Simulation summary

Tb2Ru2O7 pyrochlore by r²SCAN shifted to the HSE06 gap → direct absorption at 589 nm 10 per μm, efficiency of an ideal solar cell 0.5 μm thick by direct absorption 21.4 %